DFT results

compound & space group & functional & net magnetic moment per formula unit [μB] \\
\hline
CMg$_2$N$_4$Ti & C2/m, monoclinic & r2SCAN+rVV10 & 0.00 \\
LuNi & Pnma, orthorhombic & r2SCAN & 0.00 \\